Computed values

Q: What does r2SCAN give for SrMgSF2 (P4mm) (remark: signs depend on the cell's orientation)?
A: The r13 (electronic contribution) is 0.32 pm/V, the r51 (electronic contribution) is 0.36 pm/V and the r33 (electronic contribution) is -0.81 pm/V.

Task: estimate the r²SCAN+U result for Ca2LaUO6 (Pc).
Answer: opposite-spin valence band edge below the VBM 1.38 eV and energy separation between the spin-up and spin-down conduction band minima 0.16 eV

Q: What does r²SCAN+rVV10 give for Rb2ZnSeS (P2_1/m)?
A: The b-axis hole effective mass is 0.41 m_0 and the hole effective mass along the c axis is 8.1 m_0.

Task: estimate the r2SCAN result for BaPdF4 (I4/mcm).
Answer: mean atomic volume 17.3 Å^3/atom

Q: What does TASK give for Li2Mg2TlGaO6 (C2)?
A: The calculated energy band gap is 2.99 eV.

Task: estimate the r²SCAN+U and HSE06 result for Ba3Fe3NbSi2O14 (P321) (remark: signs depend on the cell's orientation).
Answer: piezoelectric stress constant (e11) -0.46 C/m² and piezoelectric stress constant (e14) 0.03 C/m²

Task: estimate the LDA result for Al substituting for C (site 1 of 3) in GeSi12C3 (Cm) (1 in 6) (remark: doubtful: it includes the strain energy of another functional's geometry).
Answer: substitution energy E_sub -0.04 eV

Task: estimate the r2SCAN result for wurtzite-derived Zn3MoN4.
Answer: root mean square displacement (RMSD) of nitrogen atoms along a single axis at 0 K 5.2 pm, root mean square displacement (RMSD) of nitrogen atoms along a single axis at 300 K 7.3 pm, root mean square displacement (RMSD) of zinc atoms along a single axis at 0 K 4.2 pm, root mean square displacement (RMSD) of zinc atoms along a single axis at 300 K 7.8 pm, root mean square displacement (RMSD) of molybdenum atoms along a single axis at 0 K 3.1 pm and root mean square displacement (RMSD) of molybdenum atoms along a single axis at 300 K 5.6 pm

Task: estimate the r2SCAN result for Zr3Ru2Rh (P4/mmm).
Answer: mean atoms-in-molecules (AIM) basin volume for Zr 13.2 Å3, mean atoms-in-molecules (AIM) basin volume for Ru 21.7 Å3 and mean atoms-in-molecules (AIM) basin volume for Rh 21.5 Å3

Q: What does r²SCAN+rVV10 give for C12H24MnN10O8 (P-1)?
A: The formation energy per atom is -0.43 eV atom⁻¹.

Q: What does MACE-MPA-0 (machine-learned potential) give for beta-PbO2 (P42/mnm)?
A: The lowest Γ-point phonon frequency excluding acoustic modes (imaginary reported as negative) is 67.35 cm-1.

Q: What does PBEsol give for the point defect V(Ag)⁰ (site 2 of 5) in Ag5Al7 (Pm) (24-atom cell)?
A: The DOS within ~0.4 eV of EF is 0.330 states/eV per atom.